DFT results

Q: What does r²SCAN give for Rh2YbGdB2N2 (space group #99)?
A: The density of electronic states at ε_F is 0.67 per eV per atom.

Task: estimate the r²SCAN result for CrMgON (space group #123).
Answer: density of electronic states at ε_F 0.21 per eV per atom

Q: What does r²SCAN give for Sc4GaS2 (space group Cmcm)?
A: The density of electronic states at ε_F is 0.63 per eV per atom.

Q: What does r²SCAN give for Al8Sc3Y (space group #156)?
A: The density of electronic states at ε_F is 0.56 per eV per atom.

Task: estimate the r²SCAN result for Cu2MnSn3S8 (space group R-3m).
Answer: density of electronic states at ε_F 0.009 per eV per atom

Task: estimate the r²SCAN result for PaCe2S6 (space group #71).
Answer: density of electronic states at ε_F 0.65 per eV per atom

Q: What does r²SCAN give for BiIn5Mg6 (space group #65)?
A: The density of electronic states at ε_F is 0.38 per eV per atom.

Q: What does r²SCAN give for In3AuCa2 (space group #25)?
A: The density of electronic states at ε_F is 0.31 per eV per atom.

Task: estimate the r²SCAN result for Pt4Ni4Co5 (space group #87).
Answer: density of electronic states at ε_F 0.88 per eV per atom

Task: estimate the r²SCAN+U result for Co8Sr8O23 (space group #42).
Answer: density of electronic states at ε_F 0.087 per eV per atom

Q: What does r²SCAN give for AuAg7Pd4 (space group #2)?
A: The density of electronic states at ε_F is 0.30 per eV per atom.

Task: estimate the r²SCAN result for MgPtCuAu (space group Pmmm).
Answer: density of electronic states at ε_F 0.19 per eV per atom

Task: estimate the r²SCAN result for Sr4AlSi3 (space group Pmm2).
Answer: density of electronic states at ε_F 0.25 per eV per atom

Task: estimate the r²SCAN result for Ti4C2BiSb (space group P-6m2).
Answer: density of electronic states at ε_F 0.70 per eV per atom

Q: What does r²SCAN give for NiTaSi (space group #11)?
A: The density of electronic states at ε_F is 0.56 per eV per atom.

Q: What does r²SCAN give for Cr2Ti3Si3 (space group #193)?
A: The density of electronic states at ε_F is 0.58 per eV per atom.

Task: estimate the r²SCAN result for Zn3AuAg2 (space group #69).
Answer: density of electronic states at ε_F 0.22 per eV per atom

Q: What does r²SCAN give for InPtMg2 (space group #194)?
A: The density of electronic states at ε_F is 0.32 per eV per atom.

Q: What does r²SCAN give for Fe5Ni6Ir (space group Immm)?
A: The density of electronic states at ε_F is 0.59 per eV per atom.

Task: estimate the r²SCAN result for Sn9In2Sr3 (space group #71).
Answer: density of electronic states at ε_F 0.44 per eV per atom

Q: What does r²SCAN give for Zn6Pd5Rh (space group #65)?
A: The density of electronic states at ε_F is 0.27 per eV per atom.

Q: What does r²SCAN give for Ag2NiBa6 (space group #14)?
A: The density of electronic states at ε_F is 0.75 per eV per atom.

Task: estimate the r²SCAN result for ErCo6Ge6 (space group P6/mmm).
Answer: density of electronic states at ε_F 0.23 per eV per atom

Task: estimate the r²SCAN result for ZrNbPd14 (space group P4/mmm).
Answer: density of electronic states at ε_F 0.85 per eV per atom